{"compound": "pyrite-type MgO2", "method": "PBEsol+D3(BJ)", "unit cell volume [Å³]": 111.2, "number of formula units Z": 4}
{"compound": "monoclinic MgPd4Sn5", "space_group": "C2/m", "method": "DFT-r2SCAN", "conventional cell volume (20 atoms) [Å³]": 409.0}
{"compound": "CrPt6Sb", "space_group": "P4/mmm", "method": "DFT-r2SCAN", "cell volume V [Å³]": 126.2, "number of formula units Z": 1}
{"compound": "tetragonal Pt6GaGe", "space_group": "I-42m", "method": "DFT-r2SCAN", "cell volume V (16 atoms) [Å³]": 241.9, "volume per atom [Å³]": 15.12}
{"compound": "trigonal ZrSnS2Se2", "space_group": "P-3m1", "method": "rVV10", "cell volume V [Å³]": 148.2, "number of atoms in the cell": 6}
{"compound": "BAs", "space_group": "P63/mmc", "method": "rev-vdW-DF2", "volume of the unit cell (4 atoms) [Å³]": 74.03}
{"compound": "tetragonal HfTi4C4P", "space_group": "I4/mmm", "method": "MACE-MPA-0 (machine-learned potential)", "cell volume V [Å³]": 237.3, "number of atoms in the cell": 20, "volume per atom [Å³]": 11.87}
{"compound": "hexagonal NaLiO", "space_group": "P63/mmc", "method": "DFT-PBE", "conventional cell volume [Å³]": 65.34, "number of atoms in the cell": 6}
{"compound": "trigonal TiPt2S3Se3", "space_group": "P3m1", "method": "r2SCAN+D3(BJ)", "unit-cell volume [Å³]": 184.8, "number of atoms in the cell": 9, "volume per atom [Å³]": 20.54}
{"compound": "delafossite AgScO2", "method": "r2SCAN+rVV10", "conventional cell volume (hexagonal axes) [Å³]": 163.7, "number of formula units Z": 3}
{"compound": "rhombohedral V4Re3", "space_group": "R-3m", "method": "DFT-r2SCAN", "unit cell volume (hexagonal axes, Z = 3) [Å³]": 288.6, "volume per atom [Å³]": 13.74}
{"compound": "Ba4WMn3O12", "space_group": "Im-3m", "method": "PBE+U", "volume of the unit cell [Å³]": 534.0, "number of atoms in the cell": 40, "volume per atom [Å³]": 13.35}
{"compound": "CsKScInCl6", "space_group": "R3", "method": "DFT (LDA)", "conventional cell volume (hexagonal axes, Z = 3) [Å³]": 861.5}
{"compound": "LaB6", "space_group": "Pm-3m", "method": "DFT-PBEsol", "unit cell volume [Å³]": 70.45, "number of atoms in the cell": 7}
{"compound": "triclinic Cd2SnPbP3Sb", "space_group": "P1", "method": "DFT-PBEsol", "unit cell volume (Z = 1) [Å³]": 222.9}
{"compound": "hexagonal AuRhS2", "space_group": "P63/mmc", "method": "DFT-PBEsol", "unit-cell volume [Å³]": 149.7, "number of formula units Z": 2, "volume per atom [Å³]": 18.71}
{"compound": "rhombohedral Cd6SO5", "space_group": "R3", "method": "DFT-PBEsol", "volume of the conventional unit cell (hexagonal axes) [Å³]": 617.2, "number of formula units Z": 3}
{"compound": "RbKSn2O3", "space_group": "R-3m", "method": "DFT (LDA)", "volume of the unit cell (hexagonal axes, 21 atoms) [Å³]": 439.4}
{"compound": "hexagonal PbTe", "space_group": "P63/mmc", "method": "SCAN", "cell volume V [Å³]": 139.6, "number of atoms in the cell": 4, "volume per atom [Å³]": 34.90}
{"compound": "triclinic Rb2Ni2UTe4", "space_group": "P-1", "method": "r2SCAN+rVV10", "conventional cell volume [Å³]": 275.5, "number of formula units Z": 1}
{"compound": "tetragonal SrTa7O9", "space_group": "P4/mmm", "method": "DFT-r2SCAN", "volume of the unit cell [Å³]": 214.5, "number of formula units Z": 1}
{"compound": "Co5Ga4Ge", "space_group": "R-3m", "method": "DFT-r2SCAN", "volume of the conventional unit cell (hexagonal axes) [Å³]": 351.3, "number of formula units Z": 3}
{"compound": "trigonal ZrSn3Se8", "space_group": "P-3m1", "method": "rVV10", "unit cell volume [Å³]": 322.1, "number of atoms in the cell": 12, "volume per atom [Å³]": 26.84}
{"compound": "cubic AlCo2Ga", "space_group": "Fm-3m", "method": "DFT-r2SCAN", "volume of the conventional unit cell [Å³]": 181.8, "number of atoms in the cell": 16, "volume per atom [Å³]": 11.36}
{"compound": "triclinic B5P2AsSb2", "space_group": "P1", "method": "DFT-r2SCAN", "conventional cell volume (Z = 1) [Å³]": 143.6}
{"compound": "tetragonal K2Cu2Si3C", "space_group": "I4mm", "method": "DFT-PBEsol", "cell volume [Å³]": 536.7, "number of formula units Z": 2, "volume per atom [Å³]": 33.54}
{"compound": "monoclinic SrCoRuO5", "space_group": "P21/c", "method": "r2SCAN+U", "cell volume (32 atoms) [Å³]": 398.7, "volume per atom [Å³]": 12.46}
{"compound": "beta-InSe", "method": "PBE+D4+SOC", "unit-cell volume [Å³]": 235.0, "number of formula units Z": 4}
{"compound": "cubic RhInSb", "space_group": "F-43m", "method": "r2SCAN+rVV10", "cell volume [Å³]": 252.7, "number of atoms in the cell": 12}
{"compound": "CaCeAlSiO6", "space_group": "R3", "method": "r2SCAN+U", "unit cell volume (hexagonal axes, 30 atoms) [Å³]": 299.7, "volume per atom [Å³]": 9.990}
{"compound": "trigonal Sn3Ge2S10", "space_group": "P-3m1", "method": "r2SCAN+rVV10", "unit cell volume [Å³]": 326.4, "number of atoms in the cell": 15}
{"compound": "Hf3Si3N8", "space_group": "Pm", "method": "DFT-PBEsol", "cell volume V (14 atoms) [Å³]": 186.0}